{"formula": "zinc-blende boron nitride", "case": "Mg–Mg defect pair (MgB–MgB)", "xc": "HSE06 hybrid DFT", "binding energy (Fermi level at the valence band maximum, energy released on pairing) [eV]": 0.27, "binding energy (Fermi level in the middle of the gap, energy released on pairing) [eV]": -0.82, "binding energy (Fermi level at the conduction band minimum, energy released on pairing) [eV]": -0.82, "binding energy (neutral defects, energy released on pairing) [eV]": 0.42}
{"formula": "hexagonal lanthanum sesquioxide", "sg": "P3̄m1, trigonal", "case": "H–Sr defect pair (Hᵢ–Sr_La)", "xc": "HSE06 hybrid DFT", "remark": "the host may rearrange around Sr_La–H_i(+1)", "binding energy ((Sr_La–Hᵢ)⁺ from Sr_La⁰ + Hᵢ⁺, energy released on pairing) [eV]": 0.38}
{"formula": "gallium monoarsenide (GaAs)", "case": "Sn–Mg defect pair (SnGa–MgGa)", "xc": "HSE06 hybrid DFT", "binding energy (Fermi level at the valence band maximum, energy released on pairing) [eV]": 0.28, "binding energy (Fermi level in the middle of the gap, energy released on pairing) [eV]": 0.28, "binding energy (Fermi level at the conduction band minimum, energy released on pairing) [eV]": 0.28, "binding energy (neutral defects, energy released on pairing) [eV]": 1.63}
{"formula": "cubic boron monoarsenide", "sg": "F4̄3m, cubic", "case": "H–Be defect pair (Hᵢ–Be_B)", "xc": "r2SCAN meta-GGA", "binding energy ((Be_B–Hᵢ)⁰ from Be_B⁻ + Hᵢ⁺, energy released on pairing) [eV]": 0.97, "binding energy ((Be_B–Hᵢ)²⁻ from Be_B⁻ + Hᵢ⁻, energy released on pairing) [eV]": -0.36}
{"formula": "sinoite (disilicon dinitride oxide)", "case": "vacancy–Al defect pair (VN–AlSi)", "xc": "r2SCAN meta-GGA", "remark": "Al_Si–v_N can rearrange into a lower defect; v_N can rearrange into a lower defect", "binding energy ((Al_Si–V_N)⁰ from Al_Si⁻ + V_N⁺, energy released on pairing) [eV]": 1.65, "binding energy ((Al_Si–V_N)²⁻ from Al_Si⁻ + V_N⁻, energy released on pairing) [eV]": -0.62}
{"formula": "hafnon (hafnium(IV) silicate)", "case": "Si–Al defect pair (SiHf–AlSi)", "xc": "r2SCAN meta-GGA", "remark": "Al_Si–Si_Hf(+1) can rearrange into a lower defect; Al_Si–Si_Hf can rearrange into a lower defect; the host may rearrange around Al_Si–Si_Hf(+1)", "binding energy ((Al_Si–Si_Hf)⁺ from Al_Si⁰ + Si_Hf⁺, energy released on pairing) [eV]": 0.97}
{"formula": "zinc-blende CdTe", "sg": "F-43m", "case": "As on Te's site next to P on Te's site", "xc": "HSE06 hybrid DFT", "binding energy ((As_Te–P_Te)²⁻ from As_Te⁻ + P_Te⁻, energy released on pairing) [eV]": -0.31}
{"formula": "hafnium zirconate (HfZrO₄)", "sg": "Pc, monoclinic", "case": "H–Si defect pair (Hᵢ–Si_Hf), ordered arrangement of the alloy atoms", "xc": "r2SCAN meta-GGA", "binding energy ((Si_Hf–Hᵢ)⁺ from Si_Hf⁰ + Hᵢ⁺, energy released on pairing) [eV]": 0.73, "binding energy ((Si_Hf–Hᵢ)⁻ from Si_Hf⁰ + Hᵢ⁻, energy released on pairing) [eV]": 1.50}
{"formula": "Cu2O", "sg": "Pn-3m", "case": "Cl on O's site next to interstitial H", "xc": "HSE06 hybrid DFT", "binding energy (Fermi level at the valence band maximum, energy released on pairing) [eV]": 0.14, "binding energy (Fermi level in the middle of the gap, energy released on pairing) [eV]": 1.28, "binding energy (neutral defects, energy released on pairing) [eV]": 1.66}
{"formula": "4H-SiC", "sg": "P63mc", "case": "P on C's site next to Si on C's site", "xc": "HSE06 hybrid DFT", "binding energy ((P_C–Si_C)²⁺ from P_C⁺ + Si_C⁺, energy released on pairing) [eV]": -0.24, "binding energy ((P_C–Si_C)⁺ from P_C⁺ + Si_C⁰, energy released on pairing) [eV]": -0.01}
{"formula": "baddeleyite (zirconium(IV) oxide)", "case": "La–C defect pair (LaZr–CO)", "xc": "r2SCAN meta-GGA", "binding energy ((C_O–La_Zr)⁰ from C_O⁺ + La_Zr⁻, energy released on pairing) [eV]": 0.77, "binding energy ((C_O–La_Zr)⁻ from C_O⁰ + La_Zr⁻, energy released on pairing) [eV]": 0.69, "binding energy ((C_O–La_Zr)³⁻ from C_O²⁻ + La_Zr⁻, energy released on pairing) [eV]": -0.80}
{"formula": "beta-gallium sesquioxide", "sg": "C2/m, monoclinic", "case": "C–Al defect pair (CO–AlGa)", "xc": "HSE06 hybrid DFT", "binding energy (Fermi level at the conduction band minimum, energy released on pairing) [eV]": -0.54, "binding energy (neutral defects, energy released on pairing) [eV]": -0.51}
{"formula": "rutile germanium(IV) oxide", "sg": "P4₂/mnm, tetragonal", "case": "H–N defect pair (Hᵢ–N_O)", "xc": "r2SCAN meta-GGA", "binding energy ((N_O–Hᵢ)⁺ from N_O⁰ + Hᵢ⁺, energy released on pairing) [eV]": 0.09, "binding energy ((N_O–Hᵢ)⁰ from N_O⁻ + Hᵢ⁺, energy released on pairing) [eV]": 1.96}
{"formula": "gallium mononitride (GaN)", "case": "O–Li defect pair (ON–LiGa)", "xc": "HSE06 hybrid DFT", "binding energy (Fermi level at the valence band maximum, energy released on pairing) [eV]": 0.80, "binding energy (Fermi level in the middle of the gap, energy released on pairing) [eV]": 1.73, "binding energy (Fermi level at the conduction band minimum, energy released on pairing) [eV]": 1.73, "binding energy (neutral defects, energy released on pairing) [eV]": 3.89}
{"formula": "ZnTe", "sg": "F-43m", "case": "interstitial H next to interstitial H", "xc": "r2SCAN meta-GGA", "binding energy ((Hᵢ–Hᵢ)⁰ from Hᵢ⁻ + Hᵢ⁺, energy released on pairing) [eV]": 2.56}
{"formula": "monoclinic hafnium(IV) oxide", "case": "Ca–Ca defect pair (CaHf–CaHf)", "xc": "PBE0", "remark": "the host may rearrange around Ca_Hf–Ca_Hf(-1); the host may rearrange around Ca_Hf(0)", "binding energy ((Ca_Hf–Ca_Hf)⁻ from Ca_Hf⁻ + Ca_Hf⁰, energy released on pairing) [eV]": 1.13}